Computed values

DFT-r2SCAN predicts that Ti2Nb4Mo8AlAg in No. 12 has a minimum first-shell coordination distance d_min of Al of 2.749 Å and a longest Al bond length in the first coordination shell of 2.773 Å.